LiCaP [P-6m2] was studied in PET-OMat-S (machine-learned potential), where its unit cell volume (Z = 1) equals 59.89 Å³.